Calculated properties

With r2SCAN+rVV10, we obtain for the Ru(0001)–Pb-terminated PbTiO3(100) interface a separation between the metal and substrate slabs of 2.26 angstrom.

Calculations on intermetallic Ti3Ni4 in I4/mmm with HSE12s yield a DOS near E_F (about ±0.2 eV) of 0.660 states/eV per atom.